{"formula": "Eu2CrO4 (europium chromium oxide)", "sg": "No. 139", "xc": "r²SCAN", "net magnetic moment [μB/formula unit]": 0.00}
{"formula": "intermetallic GdCoRu", "sg": "No. 74", "xc": "r²SCAN", "magnetic moment per formula unit [μB]": 5.12}
{"formula": "intermetallic Fe6GaCd", "sg": "No. 123", "xc": "LAK", "remark": "another spin order may be lower", "magnetic moment per formula unit [μB]": 15.71}
{"formula": "YAlO3 (yttrium aluminum oxide)", "sg": "No. 206", "xc": "r²SCAN", "magnetic moment [μB/formula unit]": 0.00}
{"formula": "Lu2Sc4MoN8", "sg": "Cm", "xc": "r²SCAN", "magnetic moment [μB/formula unit]": 0.00}
{"formula": "Ta3N2S2", "sg": "P63/mmc", "xc": "r2SCAN+rVV10", "magnetic moment per formula unit [μB]": 0.00}
{"formula": "BiNiSe (bismuth nickel selenide)", "sg": "No. 31", "xc": "r2SCAN+rVV10", "magnetic moment [μB/formula unit]": 0.4}
{"formula": "CdMnFe4O8", "sg": "F-43m", "xc": "r²SCAN", "magnetic moment per formula unit [μB]": 14.99}